{"compound": "orthorhombic PH2F3", "space_group": "No. 36", "method": "r²SCAN+rVV10", "mean Bader charge (P) [e]": 3.49, "mean Bader charge (H) [e]": -0.51, "mean Bader charge (F) [e]": -0.82}
{"compound": "C5H11NO", "space_group": "Fdd2", "method": "r²SCAN+rVV10", "mean Bader charge (C) [e]": 0.25, "mean Bader charge (H) [e]": 0.10, "mean Bader charge (O) [e]": -1.21, "mean Bader charge (N) [e]": -1.12}
{"compound": "CuMg2Nb2O8", "space_group": "C2/c", "method": "r²SCAN+U", "mean Bader charge (Cu) [e]": 1.35, "mean Bader charge (Mg) [e]": 1.75, "mean Bader charge (Nb) [e]": 2.84, "mean Bader charge (O) [e]": -1.32}
{"compound": "CaAs2I8", "space_group": "P-1", "method": "r²SCAN+rVV10", "mean Bader charge (Ca) [e]": 1.50, "mean Bader charge (As) [e]": 0.60, "mean Bader charge (I) [e]": -0.34}
{"compound": "rhombohedral Sr7Ru6O21", "space_group": "No. 146", "method": "r2SCAN", "mean Bader charge (Sr) [e]": 1.64, "mean Bader charge (Ru) [e]": 2.00, "mean Bader charge (O) [e]": -1.12}
{"compound": "orthorhombic Y3Mg2Au3Zn", "space_group": "No. 38", "method": "r2SCAN", "mean Bader charge (Y) [e]": 1.69, "mean Bader charge (Mg) [e]": 1.42, "mean Bader charge (Au) [e]": -2.54, "mean Bader charge (Zn) [e]": -0.28}
{"compound": "VNi5Pt2", "space_group": "Pbam", "method": "r2SCAN", "mean Bader charge (V) [e]": 1.29, "mean Bader charge (Ni) [e]": 0.09, "mean Bader charge (Pt) [e]": -0.86}
{"compound": "monoclinic SrBeNpN3", "space_group": "No. 11", "method": "r2SCAN", "mean Bader charge (Sr) [e]": 1.52, "mean Bader charge (Be) [e]": 1.70, "mean Bader charge (Np) [e]": 2.22, "mean Bader charge (N) [e]": -1.81}
{"compound": "CaGa2P2", "space_group": "R-3m", "method": "r2SCAN", "mean Bader charge (Ca) [e]": 1.43, "mean Bader charge (Ga) [e]": 0.63, "mean Bader charge (P) [e]": -1.35}
{"compound": "orthorhombic Ti12NbSn3", "space_group": "No. 47", "method": "r2SCAN", "mean Bader charge (Ti) [e]": 0.59, "mean Bader charge (Nb) [e]": -1.66, "mean Bader charge (Sn) [e]": -1.80}
{"compound": "rhombohedral Ce5Mn2B6", "space_group": "No. 166", "method": "r2SCAN", "mean Bader charge (Ce) [e]": 0.70, "mean Bader charge (Mn) [e]": -0.06, "mean Bader charge (B) [e]": -0.56}
{"compound": "hexagonal Cs6ScS4", "space_group": "No. 186", "method": "r²SCAN+rVV10", "mean Bader charge (Cs) [e]": 0.69, "mean Bader charge (Sc) [e]": 1.77, "mean Bader charge (S) [e]": -1.44}
{"compound": "hexagonal Ca2CuZn2P3", "space_group": "No. 194", "method": "r2SCAN", "mean Bader charge (Ca) [e]": 1.44, "mean Bader charge (Cu) [e]": -0.08, "mean Bader charge (Zn) [e]": 0.63, "mean Bader charge (P) [e]": -1.36}
{"compound": "rhombohedral Y2Rh2Cu15", "space_group": "No. 166", "method": "r2SCAN", "mean Bader charge (Y) [e]": 1.77, "mean Bader charge (Rh) [e]": -0.50, "mean Bader charge (Cu) [e]": -0.17}
{"compound": "tetragonal TaPt12Sn3", "space_group": "No. 123", "method": "r2SCAN", "mean Bader charge (Ta) [e]": 1.91, "mean Bader charge (Pt) [e]": -0.46, "mean Bader charge (Sn) [e]": 1.20}
{"compound": "tetragonal La4MgZn", "space_group": "No. 123", "method": "r2SCAN", "mean Bader charge (La) [e]": 0.49, "mean Bader charge (Mg) [e]": -0.65, "mean Bader charge (Zn) [e]": -1.31}
{"compound": "τ-Zr(HPO4)2", "method": "r2SCAN", "mean Bader charge (Zr) [e]": 2.84, "mean Bader charge (H) [e]": 0.65, "mean Bader charge (P) [e]": 3.91, "mean Bader charge (O) [e]": -1.50}
{"compound": "Cs2TaCl6", "space_group": "Fm-3m", "method": "r²SCAN+rVV10", "mean Bader charge (Cs) [e]": 0.88, "mean Bader charge (Ta) [e]": 2.30, "mean Bader charge (Cl) [e]": -0.68}
{"compound": "cubic Mg3Ta2Al18", "space_group": "No. 227", "method": "r2SCAN", "mean Bader charge (Mg) [e]": 1.51, "mean Bader charge (Ta) [e]": -2.85, "mean Bader charge (Al) [e]": 0.07}
{"compound": "Sc2Rh4GaGe", "space_group": "P4/mmm", "method": "r2SCAN", "mean Bader charge (Sc) [e]": 1.56, "mean Bader charge (Rh) [e]": -0.87, "mean Bader charge (Ga) [e]": 0.33, "mean Bader charge (Ge) [e]": 0.05}
{"compound": "BaNiPtIn2", "space_group": "P4/nmm", "method": "r2SCAN", "mean Bader charge (Ba) [e]": 1.28, "mean Bader charge (Ni) [e]": -0.50, "mean Bader charge (Pt) [e]": -1.35, "mean Bader charge (In) [e]": 0.28}
{"compound": "monoclinic RbCu2AuS2", "space_group": "No. 12", "method": "r²SCAN+rVV10", "mean Bader charge (Rb) [e]": 0.84, "mean Bader charge (Cu) [e]": 0.36, "mean Bader charge (Au) [e]": -0.09, "mean Bader charge (S) [e]": -0.74}
{"compound": "orthorhombic Sr2Nb2O7", "space_group": "No. 63", "method": "r2SCAN", "mean Bader charge (Sr) [e]": 1.66, "mean Bader charge (Nb) [e]": 2.86, "mean Bader charge (O) [e]": -1.29}
{"compound": "Zr11VO24", "space_group": "Pmm2", "method": "r²SCAN+U", "mean Bader charge (Zr) [e]": 2.70, "mean Bader charge (V) [e]": 2.21, "mean Bader charge (O) [e]": -1.33}
{"compound": "rhombohedral Eu6SeO12", "space_group": "No. 148", "method": "r2SCAN", "mean Bader charge (Eu) [e]": 2.05, "mean Bader charge (Se) [e]": 2.79, "mean Bader charge (O) [e]": -1.26}
{"compound": "Nb2N3", "space_group": "Pnma", "method": "r2SCAN", "mean Bader charge (Nb) [e]": 2.27, "mean Bader charge (N) [e]": -1.51}
{"compound": "triclinic EuHP4O12", "space_group": "No. 2", "method": "r2SCAN", "mean Bader charge (Eu) [e]": 2.31, "mean Bader charge (H) [e]": 0.68, "mean Bader charge (P) [e]": 3.89, "mean Bader charge (O) [e]": -1.55}
{"compound": "rhombohedral SrPd2Au", "space_group": "No. 166", "method": "r2SCAN", "mean Bader charge (Sr) [e]": 1.39, "mean Bader charge (Pd) [e]": -0.43, "mean Bader charge (Au) [e]": -0.53}
{"compound": "YCoSb2", "space_group": "P4/nmm", "method": "r2SCAN", "mean Bader charge (Y) [e]": 1.68, "mean Bader charge (Co) [e]": -0.32, "mean Bader charge (Sb) [e]": -0.68}
{"compound": "Pd3AgAu4", "space_group": "I4/mmm", "method": "r2SCAN", "mean Bader charge (Pd) [e]": 0.05, "mean Bader charge (Ag) [e]": 0.27, "mean Bader charge (Au) [e]": -0.10}
{"compound": "hexagonal Mg3ZnGa3Ge2", "space_group": "No. 189", "method": "r2SCAN", "mean Bader charge (Mg) [e]": 1.59, "mean Bader charge (Zn) [e]": -0.72, "mean Bader charge (Ga) [e]": -0.25, "mean Bader charge (Ge) [e]": -1.65}
{"compound": "cubic LuPdCuCd", "space_group": "No. 216", "method": "r2SCAN", "mean Bader charge (Lu) [e]": 1.65, "mean Bader charge (Pd) [e]": -1.07, "mean Bader charge (Cu) [e]": -0.54, "mean Bader charge (Cd) [e]": -0.03}